DFT results

Formula & Symmetry & Case & Functional & Remark & Result \\
\hline
C1 Sc1 Te1 Y1 & P-6m2, no. 187 & - & PET-OMAD-S (machine-learned potential) & - & second-order elastic constant C44 75.86 GPa; Poisson's ratio νH in the Hill approximation 0.223; isotropic aggregate VP 5.612 km s⁻¹; transverse sound velocity vt of the polycrystalline aggregate 3.350 km s⁻¹; ΘD (elastic) 409.5 K \\
Sc3Hf2N4 & R-3m & - & optB88-vdW & - & electronic DOS in a window of about ±0.2 eV centered on the Fermi energy 0.333 states/eV per atom \\
Y8AgGe5 & I-4 & - & r2SCAN & - & shear modulus 31.8 GPa; Young modulus 82.7 GPa; Poisson's ratio 0.30; density 5.63 g/cm³; hydrostatic bulk modulus 69.5 GPa; elastic anisotropy (universal index) 1.3 \\
Be1 S4 Zn3 & P-4m2, no. 115 & - & PBEsol & - & mh* (harmonic average over directions) 0.412 m_e; Hill shear modulus 39.77 GPa; VRH-averaged elastic modulus E 102.9 GPa; second-order elastic constant C11 143.4 GPa; second-order elastic constant C12 37.40 GPa \\
Cu5 Sr1 & F-43m, no. 216 & - & r2SCAN & - & nearest-neighbour spacing d(Cu–Cu) 2.49 Å; Sr–Cu nearest-neighbor distance 2.97 Å \\
Na2USnSe4 & P2/m & - & r2SCAN+rVV10 shifted to the HSE06 gap & - & long-wavelength refractive index 2.70; electronic part of the relative permittivity (εel) 7.27; n at 589 nm 3.14; birefringence Δn at long wavelengths 0.388; birefringence at 589 nm 0.852; photon energy at which the direct absorption coefficient reaches 1 μm⁻¹ 1.82 eV \\
Sb3 Sn1 Y4 & Pm-3m, no. 221 & - & r2SCAN+rVV10 & - & Vzz at the Sn nucleus 0.00 ×10²¹ V/m²; Vzz at the Sb nucleus -1.77 ×10²¹ V/m²; asymmetry parameter η of the Sb EFG tensor 0.00; magnitude of the Sb quadrupole coupling constant 23.2 MHz; max. NQR freq. (Sb) 6.97 MHz \\
As3 In4 Se1 & I-42m, no. 121 & single manganese impurity atom & r2SCAN+rVV10 & it replaces In; with a chemical potential of -0.58 eV for the replaced atom & E_sol relative to the pure solute element -1.36 eV \\
Sr2GeS4 & P21/m & - & HSE06 & - & E_f -1.53 eV/atom \\
Ag1 Pt3 Sr4 & Pmm2, no. 25 & - & r2SCAN & - & E_f -0.75 eV/atom \\
FeNi3Zn2 & P4/mmm & - & r2SCAN & - & partial DOS of Fe 3d states at EF per eV and Fe atom 1.18; partial DOS of Ni 3d states at EF per eV and Ni atom 0.45; partial DOS of Zn 3d states at EF per eV and Zn atom 0.011 \\
Ba2 Ni1 Pt6 Si1 & R-3m, no. 166 & - & r2SCAN & - & average Bader volume of Ba 24.4 Å^3; average Bader volume of Ni 11.5 Å^3; average Bader volume of Pt 22.4 Å^3; average Bader volume of Si 10.5 Å^3 \\
Co1 Ga2 Rh3 & P-3m1, no. 164 & - & PBEsol & - & volume 13.1 Å³ per atom \\
Au8In2Sb & C2/m & - & r2SCAN & - & E_f -0.06 eV/atom \\
ZnCo2F6 & P-31m & - & r2SCAN+U & - & in-plane (ab) hole effective mass 15 m_e \\
Ba1 Mg1 P2 Sr1 & Cmc21, no. 36 & - & r2SCAN+rVV10 and r2SCAN & - & C11 98.8 GPa; C12 31.7 GPa; C13 25.9 GPa; C22 81.8 GPa; C23 31.9 GPa; C33 59.0 GPa \\